First-principles data

Crystal & Space group & Case & Functional & Remark & Energy difference ΔE with respect to the C2/m ordered configuration [meV/atom] \\
\hline
SnGe₃P₄ & Pm & - & HSE06+D3(BJ) & doubtful: it includes the strain energy of another functional's geometry & 5.255 \\
Ag₂BiGaSe₄ & P1 & ordered P1 structure & MS-PBEl & doubtful: it includes the strain energy of another functional's geometry & -1.455 \\